compound; symmetry; theory; result
LaNi12B6; Cmc21; optB86b-vdW; "unit cell volume (76 atoms) 779.0 Å³; volume per atom 10.25 Å³"
tetragonal Au4Cu3; I4/mmm, #139; r2SCAN; "unit cell volume (Z = 2) 209.5 Å³; volume per atom 14.97 Å³"
orthorhombic Ba2ScAsS3O3; Fmm2, #42; SevenNet-0 (machine-learned potential); "unit cell volume 788.1 Å³; number of formula units Z 4"
perovskite-type YRh3B; Pm-3m, #221; MACE-MPA-0 (machine-learned potential); "unit cell volume 74.52 Å³; number of atoms in the cell 5"
TiCuAgF8; P3m1; SevenNet-0 (machine-learned potential); unit cell volume (Z = 1) 147.8 Å³
orthorhombic Hf4ZnC2; Cmcm, #63; r2SCAN; unit cell volume (28 atoms) 438.5 Å³
chalcopyrite zinc tin nitride; I-42d, #122; LAK; unit cell volume (16 atoms) 224.2 Å³
hexagonal zirconium nitride; P-62m, #189; LDA; "unit cell volume 76.36 Å³; number of atoms in the cell 6"
Ta2GaC MAX phase; P6_3/mmc, #194; PET-OMat-S (machine-learned potential); "unit cell volume 115.7 Å³; number of formula units Z 2"
orthorhombic RbCNS; Pbcm, #57; PBEsol; unit cell volume (Z = 4) 364.2 Å³
cubic STO; -; PBE; unit cell volume (Z = 1) 61.35 Å³
orthorhombic Ba3ZrTi2O9; Pmm2, #25; SevenNet-0 (machine-learned potential); "unit cell volume 213.3 Å³; number of atoms in the cell 15"
triclinic Sr24W7TeO48; P-1, #2; r²SCANh; "unit cell volume (Z = 1) 1138 Å³; volume per atom 14.23 Å³"
Li2In2GeSe6; Cc; PBE; "unit cell volume 1199 Å³; number of atoms in the cell 44"
In4AlGaP2As4; Cm; r²SCAN+D3(BJ); "unit cell volume 607.0 Å³; number of formula units Z 2"
trigonal sodium perrhenate; P3_121, #152; r2SCAN; unit cell volume (Z = 3) 383.9 Å³